Simulation summary

In2Ga3As4Sb (space group I-4m2) was studied in r²SCAN, where its unit cell volume equals 523.1 Å³ and its number of atoms in the cell equals 20. Within r²SCAN+rVV10, CsCl-type MgY is found to have a unit cell volume (Z = 1) of 55.00 Å³.